Calculated properties

Formula	Space group	System	Theory	Remark	Result	lab value
CsFe(SeO4)2	No. 164	-	r2SCAN+U	-	mh* (ab plane) 6.0 mₑ; mh* along c 9.3 mₑ	-
Dion–Jacobson CsLaTa2O7	-	-	r2SCAN + SOC	-	valence-band spin splitting 0.00 meV; spin-splitting parameter α of the valence band 0.00 eV Å; spin-splitting energy ΔE (CB) 0.00 meV; conduction-band spin-splitting coefficient α 0.00 eV Å	-
MgAu2S2	No. 92	-	r2SCAN+rVV10	-	magnetic moment per atom 0.00 μ_B/atom	-
ordered In1.5Al0.5P	No. 72	on the lattice of Na3AlP2	PET-OMAD-S (machine-learned potential)	-	lowest zone-centre optic mode frequency (negative when imaginary) -45.48 cm⁻¹	-
RhZn2Al6	P-62m	-	r²SCAN	-	cell volume per atom 15.2 A^3/atom	-
Tl2Hg3S4	No. 15	-	r2SCAN+rVV10	-	mean Bader basin volume V_Bader of Tl 28.2 Å³; mean Bader basin volume V_Bader of Hg 23.3 Å³; mean Bader basin volume V_Bader of S 25.7 Å³	-
β-Si3N4	-	H–Si defect pair (H_i–Si_N)	PBE0	-	complex binding energy (positive if bound) for (Si_N–H_i)^{2+} from Si_N^{+} + H_i^{+} -0.67 eV; complex binding energy (positive if bound) for (Si_N–H_i)^{0} from Si_N^{-} + H_i^{+} 2.26 eV; complex binding energy (positive if bound) for (Si_N–H_i)^{2-} from Si_N^{-} + H_i^{-} -0.07 eV	-
La3Au4Zn4	Immm	-	r²SCAN	metallic, and in good metals electrons carry most of the heat	bulk modulus divided by modulus of rigidity 5.10; vl 3.18 km/s; transverse acoustic velocity 1.25 km/s; vm 1.42 km/s; θD 152 K; κ_min 0.41 W/m-K	-
HfZrRhCu	No. 38	-	r²SCAN	-	CIELAB lightness 77; CIE 1976 a* coordinate 2; b* value 4; C*ab 4	-
Ta8Nb2Pd	C2/m	-	r²SCAN	-	cell volume per atom 17.7 A^3/atom	-
ScTaO4	No. 14	at 600 K	r²SCAN	-	median free path ℓ of the phonons that carry heat 6.9 nm; thermal-conductivity-weighted median phonon group velocity 3.2 km/s; median phonon lifetime (heat-carrying modes) 2.2 ps	-
NaSrCaInBr6	R3	on the lattice of NaCaCdInBr6	r²SCAN	-	lowest zone-centre optic mode frequency (negative when imaginary) 39.60 cm⁻¹; average electronic part of the relative permittivity 3.371; long-wavelength index of refraction (isotropic average) 1.836; linear birefringence (e-ray index minus o-ray index) -0.034	-
KMnNpO6	No. 149	-	r²SCAN	-	splitting between the top valence band and the next same-spin band 0.02 eV	-
NaCeScCl6	No. 15	-	HSE06	-	computed band gap Eg 1.39 eV	-
ordered AgCd0.75Zn0.25	No. 123	-	r²SCAN	-	ρ_calc 9.67 g/cc; energy relative to competing phases 7 meV per atom; atomisation energy per atom 2.08 eV atom⁻¹; density of states at the Fermi level 0.25 per eV per atom	-
LaPdHg	P-62m	-	r²SCAN	-	electrical resistivity along the a axis at 300 K 66 micro-ohm cm; c-axis resistivity at 300 K 34 micro-ohm cm	-
CdZn3S2Te2	P3m1	(11-20) surface, 6.2 Å film	r2SCAN+SOC	doubtful: it includes the strain energy of another functional's geometry	surface formation energy 0.33 J/m^2	-
CuAlO2	No. 33	-	optPBE-vdW	-	electron effective mass 0.60 mₑ	-
CaTi2O4-type MgAl2O4	-	p-type transport	HSE06 + SOC	-	absolute Seebeck coefficient S(T = 600 K) at doping level N = 1e+18 cm⁻³ 784 μV/K; absolute Seebeck coefficient S(T = 600 K) at doping level N = 1e+19 cm⁻³ 586 μV/K; absolute Seebeck coefficient S(T = 600 K) at doping level N = 1e+20 cm⁻³ 389 μV/K; absolute Seebeck coefficient S(T = 600 K) at doping level N = 1e+21 cm⁻³ 202 μV/K	-
Cd7ZnS6Se2	P3m1	-	LDA	doubtful: it includes the strain energy of another functional's geometry	heat of formation -0.64 eV atom⁻¹	-
MgMnMo2O8	No. 3	-	PBEsol+U	-	maximum atom-resolved spin moment 4.544 μ_B	-
TiSeS	P63mc	-	r2SCAN+rVV10	-	energy per unit area required to peel a layer from the bulk 19.0 meV/Å²; E_exf per atom 66 meV per atom; exfoliation energy from a more stable stacking 20.0 meV/Å²; single-layer electronic density of states at the Fermi energy 0.13 per eV per atom; monolayer band overlap 0.06 eV	-
2H-SiC	P63mc	-	the RPA on formation and cohesion (on r2SCAN's orbitals)	-	compound formation energy from RPA total energies -0.35 eV atom⁻¹; RPA cohesive energy 6.13 eV atom⁻¹	SiC (phase not stated): cohesive energy 283 kcal/mol (heat of vaporization); SiC (β, cubic, F-43m): formation enthalpy -65.3 kJ/mol, or -0.338 eV/atom (298 K)
TlCdCl3	No. 62	-	r2SCAN+rVV10	-	first moment of the normalized thallium partial phonon density of states 42 cm⁻¹; first moment of the normalized cadmium partial phonon density of states 99 cm⁻¹; first moment of the normalized chlorine partial phonon density of states 154 cm⁻¹	-